Calculated properties

[r²SCAN+rVV10] SrLaAsS [R3m]: energy above the ground-state hull = 75 meV atom⁻¹, atomisation energy per atom = 5.16 eV atom⁻¹, crystal density = 4.83 g/cm³
[DFT (r2SCAN)] Hf4CN3 [R-3m], (01-15) surface: surface energy σ = 2.0 J/m2